Calculated properties

ν-dysprosium borate (space group P-1, No. 2) by r2SCAN meta-GGA → electron mass (at 6° from c) 1.9 m_e, electron mass (at 4° from [1−10]) 2.5 m_e, electron mass (at 19° from [110]) 3.4 m_e